Calculated properties

Formula, Symmetry, System, Theory, Remark, Result
O9Pb3SnTi2, #65, -, mBJ, doubtful, direction-averaged hole mass mh (harmonic mean) 0.632 m_e
Pt2S2Se4Ti, #8, "2D sheet, 2 layers", PBE+D3(BJ), -, direction-averaged hole mass mh (harmonic mean) 0.408 m_e
LiPSe2, #9, +1.6% biaxial strain in the (100) plane, DFT (PBEsol), -, direction-averaged hole mass mh (harmonic mean) 0.441 m_e; energy difference ΔE with respect to the unstrained lattice 2.390 meV/atom; average in-plane stress (tensile positive) 1.097 GPa
AsB2Sb, #160, -3% uniaxial strain along [0001], PBE+D3, -, direction-averaged hole mass mh (harmonic mean) 0.225 m_e